compound	space group	system	theory	remark	result
ScHBr₂	P6₃/mmc	-	HSE06	-	calculated band-gap energy 3.5 eV
Au3SbS3	R3c	-	r²SCAN	-	strongest infrared line wavenumber 315 cm⁻¹; IR intensity of the most intense mode 357 km/mol; IR intensity summed over all modes 886 km/mol; max. polar LO freq. 356 cm⁻¹
CeCrP₂N₆	C2/c	-	r²SCAN	-	volume magnetization μ0M 0.22 T; spin polarisation P(EF) 100 %
Fe(NH₃)₃F₃	P2₁/c	-	r²SCAN+U+rVV10	-	EFG Vzz (Fe) -0.36 ×10²¹ V/m²; EFG asymmetry (Fe) 0.79
rock-salt PbTe	-	oxygen atom occupying a tellurium lattice site	r²SCAN+rVV10 with HSE06 band edges	-	trap level Et − Ev (0/2−) 1.02 eV; trap depth Ec − Et (0/2−) 0.13 eV
Mo₂Ru₃Ga	P4/mmm	-	r²SCAN	-	reflectance at a wavelength of 450 nm 60 %; reflectance at a wavelength of 550 nm 63 %; reflectance at a wavelength of 633 nm 64 %; reflectance at a wavelength of 650 nm 63 %
LiBa₂Pd₄Bi₃	P4̄m2	-	r²SCAN+rVV10	-	resistivity × MFP, worst axis 78.8 ×10⁻¹⁶ Ω m²
V₄Ru₃Ir	Pmmm	-	r²SCAN	-	plasma frequency 5.44 eV; Fermi-surface rms average of vF 3.77 ×10⁵ m/s; ρλ 7.31 ×10⁻¹⁶ Ω m²; minimum plasma frequency 5.06 eV; plasma frequency along the direction where it is highest 5.72 eV; resistivity–mean free path product along the best axis 6.65 ×10⁻¹⁶ Ω m²
CsFePO4·6H2O	Imm2	-	HSE06	-	maximum absolute local magnetic moment on Fe (atomic-sphere integration) 3.51 Bohr magnetons
NiAgBi2	P-3m1	-	r²SCAN	-	EFG Vzz (Ni) -1.86 ×10²¹ V/m²; EFG asymmetry (Ni) 0.00; size of the Ni NMR quadrupolar coupling CQ 7.27 MHz; highest Ni NQR frequency 3.64 MHz; EFG Vzz (Ag) -7.78 ×10²¹ V/m²; EFG asymmetry (Ag) 0.00
K₂Mn(SeO₄)₂·2H₂O	P1̄	-	r²SCAN+U	-	electron occupation of the 3p subshell per potassium atom 6.0; occupied K 3p band centre relative to the VBM -11.89 eV; electron occupation of the 3d subshell per manganese atom 5.2; occupied Mn 3d band centre relative to the VBM -1.90 eV; electron occupation of the 1s subshell per hydrogen atom 0.4; occupied H 1s band centre relative to the VBM -7.96 eV
CuGaTi₂O₆	R3	ε_biax = -3.6% in the (101̄0) plane	HSE06	-	calculated band-gap energy 1.9 eV
LaNiIr₂Al₄	R3̄m	-	r²SCAN	-	orbital-resolved DOS at EF for La 5d (eV⁻¹ per La atom) 0.76; orbital-resolved DOS at EF for La 4f (eV⁻¹ per La atom) 0.10; orbital-resolved DOS at EF for Ni 3d (eV⁻¹ per Ni atom) 0.30; orbital-resolved DOS at EF for Ir 5d (eV⁻¹ per Ir atom) 0.35; orbital-resolved DOS at EF for Al 3p (eV⁻¹ per Al atom) 0.23
As-terminated ErAs(001)/GaAs(001) contact with O dopant on the interfacial As site	-	1.56 × 10¹⁴ atoms per square centimeter	HSE06	a lone dopant may differ; an idealized interface; the same calculation in r2SCAN failed its lab check on Si and Ge	dopant energy on the As sublattice deep inside GaAs, relative to the primary interface site 3.13 eV; relative energy (substituting for As in atomic layer 3 of GaAs, vs. main interface site) 1.64 eV; energy difference ΔE for As-site substitution in the first ErAs atomic layer, measured from the main interface site 0.00 eV; dopant energy on the As sublattice deep inside ErAs, relative to the primary interface site 1.20 eV
TlInNpCl6	P42nm	-	r²SCAN+U	-	hull distance 143 meV per atom; crystal density 3.88 g/cc
BaBi₂	C2/m	-	r²SCAN+rVV10	-	DOS at the Fermi level 0.47 per eV per atom